DFT results

| Compound | Symmetry | Theory | Result |
|---|---|---|---|
| LiAgHgI4 | I-4 | r²SCAN+rVV10 | volume of the unit cell (14 atoms) 502.0 Å³ |
| NbWB4 | #187 | GGA-PBE | volume of the unit cell (Z = 2) 114.4 Å³ |
| ordered Mg0.75Zn0.25Pt | #69 | GGA-PBEsol | volume of the unit cell 478.2 Å³; number of atoms in the cell 32 |
| FeNi5 | P2/m | GGA-PBEsol | volume of the unit cell 63.18 Å³; number of formula units Z 1 |
| B1 ScP | - | LDA | volume of the unit cell (Z = 4) 140.8 Å³; volume per atom 17.60 Å³ |
| BaNiTe2 | P4/nmm | r²SCAN+rVV10 | volume of the unit cell 231.3 Å³; number of atoms in the cell 8 |
| CsRb2TcO4 | #82 | r²SCAN | volume of the unit cell 358.4 Å³; number of atoms in the cell 16 |
| rhombohedral BiAlO3 | #161 | PET-OMat-S (machine-learned potential) | volume of the unit cell (hexagonal axes) 341.7 Å³; number of atoms in the cell 30 |
| Li2TaPO6 | R-3 | GGA-PBE | volume of the unit cell (hexagonal axes, 30 atoms) 273.6 Å³ |
| CuInSnTeSe3 | #1 | r²SCAN | volume of the unit cell 198.9 Å³; number of atoms in the cell 7 |
| Mg2HgZnTeSe3 | #25 | mBEEF | volume of the unit cell 222.8 Å³; number of formula units Z 1; volume per atom 27.86 Å³ |
| SbAsBi6 | R3m | PET-OMAD-S (machine-learned potential) | volume of the unit cell (hexagonal axes, 24 atoms) 781.1 Å³; volume per atom 32.55 Å³ |